Computed values

* SrLaAl6 (Amm2): r2SCAN volume of the conventional unit cell 371.4 Å³, number of formula units Z 2, volume per atom 23.21 Å³